DFT results

When Sr4Pd4SbAs3 in Imm2, no. 44 is calculated with r2SCAN meta-GGA, the density is 6.298 g cm⁻³, the mean nearest-neighbour (NN) spacing is 2.757 Å, the a is 4.353 Å, the lattice parameter b is 18.13 Å, the c-axis lattice parameter is 7.503 Å and the average distance from Sb to its 3 nearest neighbors is 2.591 Å.
When fcc In is calculated with r2SCAN meta-GGA, the density is 7.27 g cm⁻³. When In (distorted cubic close-packed, I4/mmm) is measured, the density is 7.29 g/cm³ (298 K).
We ran r²SCAN+rVV10 on Ti-Ta-O glass (cation ratio Ti:Ta = 58:42) (remark: a learned potential made the glass) and found that its density is 5.849 g cm⁻³, its elastic modulus is 105.908 GPa, its average cation CN is 5.731, its mean nearest-neighbour bond distance is 1.956 Å and its ΔE_form is -3.165 eV atom⁻¹.
When iron molybdenum oxide (Fe3MoO6) in Ia-3, no. 206 is calculated with r²SCAN+U, the density is 5.48 g cm⁻³.
We ran r2SCAN meta-GGA on cerium aluminum silicide (CeAlSi2) in P-3m1, no. 164 and found that its density is 4.45 g cm⁻³.
We ran r²SCAN+rVV10 on half-Heusler YPtBi and found that its density is 11.01 g cm⁻³, its energy above the convex hull of competing phases is -160 meV/atom, its energy of cohesion is 5.49 eV atom⁻¹ and its DOS(E_F) is 0.01 per eV per atom.
When potassium thallium fluoride (K3TlF6) in P2_1/c, no. 14 is calculated with r²SCAN+rVV10, the density is 4.04 g cm⁻³, the energy above the convex hull of competing phases is 13 meV/atom and the energy of cohesion is 3.72 eV atom⁻¹.
When amorphous Sb36Ge10Te54 is calculated with r²SCAN+rVV10 (remark: a learned potential made the glass), the density is 5.78 g cm⁻³.